First-principles data

ordered CuI0.5Br0.5 (P-4m2) was studied in GFN1-xTB (tight binding), where its alloy formation enthalpy from the F-43m parent compounds CuBr and CuI equals 4.564 meV/atom.